Calculations on triclinic PbSc2(SeO3)4 (space group No. 1) with DFT-r2SCAN yield a unit-cell volume of 292.6 Å³ and a number of atoms in the cell of 19.

Calculations on tetragonal Fe2GaAl3 (space group No. 99) with DFT-r2SCAN yield a unit-cell volume (6 atoms) of 76.80 Å³.